Computed values

ScRhO3 (P21/c), (010) surface, ending in half a plane of O over O and 2 Rh, from the bulk band edges
functional: hybrid DFT (HSE06)
surface electron affinity (EA): 3.3 eV

(010) YMnAlO₅ surface (Pbam, No. 55), terminated by half a plane of Y, with half a plane of O, half a plane of O, half a plane of Y and Al beneath, from the bulk band edges
functional: r²SCAN+U
surface electron affinity (EA): 3.2 eV

(100) Al₆PAs₅ surface (C2, No. 5), 12.0 Å thick film
functional: vdW-DF-cx
surface electron affinity (EA): 4.3 eV

(111̄) ScAl₃N₄ surface (Cm, No. 8), Al₂N₂-terminated, with ScAlN₂ beneath, from the bulk band edges
functional: DFT (r2SCAN)
surface electron affinity (EA): 2.2 eV

(711̄) Ga₄SnO₈ surface (C2/m, No. 12), Ga₄SnO₈-terminated, with Ga₄SnO₈ beneath, from the bulk band edges
functional: hybrid DFT (HSE06)
surface electron affinity (EA): 4.9 eV

(100) Rb₂SrSnTe₄ surface (I4̄2m, No. 121), 13.0 Å thick film
functional: hybrid DFT (HSE06)
surface electron affinity (EA): 3.7 eV

(001) TlCl₂ surface (I4₁/a, No. 88), Cl-terminated, with Tl beneath, from the bulk band edges
functional: hybrid DFT (HSE06)
surface electron affinity (EA): 5.0 eV

(101) BeSnSb₂ surface (I4̄2d, No. 122), Sb-terminated, with Be beneath, from the bulk band edges
functional: hybrid DFT (HSE06)
surface electron affinity (EA): 4.4 eV

(100) BaCrF₄ surface (I4/mcm, No. 140), terminated by 2 F, with BaCr beneath, from the bulk band edges
functional: r²SCAN+U
surface electron affinity (EA): 1.9 eV

(001) Na₂AgCl₃ surface (Immm, No. 71), 11.7 Å thick film
functional: DFT-PBEsol
surface electron affinity (EA): 2.4 eV

(112̄0) PbSnSSe surface (R3m, No. 160), 8.4 Å thick film
functional: DFT (r2SCAN)
remark: doubtful: the cells may differ in a second way, such as a distortion that only some of them made, so their differences needn't come from the stated change
surface electron affinity (EA): 3.4 eV

Zr₂(PO₄)₂(SeO₄) (Cc, No. 9), (001) facet, ZrO-terminated, with O beneath, from the bulk band edges
functional: hybrid DFT (HSE06)
surface electron affinity (EA): 3.7 eV